Computed values

Formula, Symmetry, Method, Remark, Mixing enthalpy with respect to Fm-3m GeS and Fm-3m GeTe [meV per atom]
Ge₂TeS, P4/mmm, DFT-HSE06, doubtful: it includes the strain energy of another functional's geometry, 115.8